rhombohedral Ga4Si3GeO14 [R-3m] / DFT (r2SCAN) / volume of the conventional unit cell (hexagonal axes) 593.9 Å³ / number of atoms in the cell 66
tetragonal ScBa2O3Cl [P4/nmm] / DFT (r2SCAN) / unit cell volume (Z = 2) 262.7 Å³
trigonal IrAl8In6TlO24 [P-3m1] / r2SCANh / volume of the conventional unit cell 430.0 Å³ / number of atoms in the cell 40
orthorhombic Tl2K2SeS3 [Fmm2] / DFT-LDA / cell volume (32 atoms) 797.4 Å³
α-Mg3Sb2 / DFT-LDA / volume of the conventional unit cell (5 atoms) 124.4 Å³
monoclinic Mn2CoLi3O6 [C2] / r2SCAN+U / volume of the unit cell (24 atoms) 213.4 Å³ / volume per atom 8.890 Å³
Sr2CaO2ClBr [I4mm] / PBEsol+D3 / conventional cell volume (Z = 2) 284.1 Å³
rhombohedral HgS [R3m] / hybrid DFT (HSE06) / cell volume (hexagonal axes, Z = 9) 467.3 Å³
W2Mo [Cmcm] / DFT (r2SCAN) / volume of the conventional unit cell (12 atoms) 190.0 Å³
hexagonal Al2CdPt3 [P6/mmm] / DFT (r2SCAN) / cell volume (Z = 1) 107.6 Å³
rhombohedral HTaO3 [R-3c] / PET-OMat-S (machine-learned potential) / unit cell volume (hexagonal axes) 273.5 Å³ / number of atoms in the cell 30
Hf3GeN2 [P63/mmc] / MACE-MPA-0 (machine-learned potential) / unit cell volume 168.8 Å³ / number of atoms in the cell 12
monoclinic BiLuBa2O6 [C2/m] / PBEsol+D3(BJ) / unit cell volume (20 atoms) 304.0 Å³ / volume per atom 15.20 Å³
Li3P [Pm-3n] / vdW-DF2 / unit cell volume (8 atoms) 110.3 Å³ / volume per atom 13.78 Å³
monoclinic Al2Te2S [Cc] / r2SCAN+rVV10 / unit cell volume 583.0 Å³ / number of formula units Z 4
orthorhombic Ta2C [Pnnm] / DFT (PBE) / volume of the conventional unit cell 83.52 Å³ / number of atoms in the cell 6
monoclinic Pb3AgK5I12 [Pm] / HSEsol / unit cell volume 966.4 Å³ / number of formula units Z 1 / volume per atom 46.02 Å³
trigonal ZrNbC2 [P3m1] / MACE-MPA-0 (machine-learned potential) / unit cell volume (16 atoms) 222.0 Å³ / volume per atom 13.87 Å³
hexagonal NbRbSi3O9 [P-6c2] / DFT (r2SCAN) / unit cell volume (28 atoms) 402.1 Å³
Cu8Ru [I4/mmm] / r2SCAN+SOC / volume of the unit cell (Z = 2) 211.6 Å³ / volume per atom 11.76 Å³
hexagonal WTiBaO6 [P6322] / DFT (r2SCAN) / cell volume V (Z = 2) 266.6 Å³ / volume per atom 14.81 Å³
rhombohedral MoCa3O6 [R-3] / DFT (r2SCAN) / cell volume (hexagonal axes) 826.2 Å³ / number of atoms in the cell 60 / volume per atom 13.77 Å³
Tl3TaTe4 [I-43m] / PBE0 / volume of the conventional unit cell (16 atoms) 595.0 Å³ / volume per atom 37.19 Å³
rock-salt InAs / DFT (r2SCAN) / unit cell volume (Z = 4) 183.7 Å³ / volume per atom 22.96 Å³